Simulation summary

r2SCAN gives intermetallic Zr4IrCu (I422) a width of the hyperbolic region of 0.00 eV and an interband ε_2 averaged over 800–2500 nm of 63.
r2SCAN gives intermetallic Pt2MnGa (P4/mmm) a ρλ product along the least favorable axis of 32.3 ×10⁻¹⁶ Ω m².